Calculated properties

## YbTaH7 (space group P21/m)
r2SCAN meta-GGA results
mean atomic volume: 9.0 Å3/atom

## K-Na-Bi compound K2NaBi (space group P63/mmc, no. 194)
DFT-LDA results
mean atomic volume: 36.1 Å3/atom

## In2AlGaSe4 (space group I-42m)
HISS results
mean atomic volume: 25.9 Å3/atom

## Mn-Co compound Mn5Co24 (space group I-43m, no. 217)
r2SCAN meta-GGA results
mean atomic volume: 11.4 Å3/atom